Calculated properties

We ran DFT-r2SCAN on ordered Hf₀.₅Zr₀.₅O₂ (space group #4) and found that its net spin moment is 0.00 Bohr magnetons per atom.
When chromium(II) orthosilicate (space group #70) is calculated with r2SCAN+U+rVV10, the net spin moment is 0.00 Bohr magnetons per atom.
When RbCaBi (space group #129) is calculated with DFT-PBE, the net spin moment is 0.00 Bohr magnetons per atom.
When Ag2HgI4 (space group I-4) is calculated with HSE06+D3, the net spin moment is 0.00 Bohr magnetons per atom.
We ran rev-vdW-DF2 on LaHCl (space group R-3m) and found that its net spin moment is 0.00 Bohr magnetons per atom.
We ran DFT-PBE on TlNiF₃ (space group #194) and found that its net spin moment is 0.00 Bohr magnetons per atom. Experiment gives TlNiF3 (6H, P63/mmc) a saturation moment per atom of 0.084 μB (77 K).
We ran r2SCAN+rVV10 on CuCl₂·2H₂O (space group #12) and found that its net spin moment is 0.00 Bohr magnetons per atom.
When LiCrTaO6 (space group P-421m) is calculated with DFT-r2SCAN, the net spin moment is 0.00 Bohr magnetons per atom.
When NiAsP (space group #31) is calculated with r2SCAN+rVV10, the net spin moment is 0.00 Bohr magnetons per atom.
When Al₂VO₄ (space group #74) is calculated with DFT-PBE, the net spin moment is 0.43 Bohr magnetons per atom.
We ran DFT (LDA) on L12 Pd₃Fe and found that its net spin moment is 1.07 Bohr magnetons per atom. As measured, Pd3Fe (Pm-3m) has a saturation moment per atom of 0.975 μB (Cu3Au type (L1_2)).
When SeSO4Cl2 (space group P1) is calculated with rev-vdW-DF2, the net spin moment is 0.00 Bohr magnetons per atom.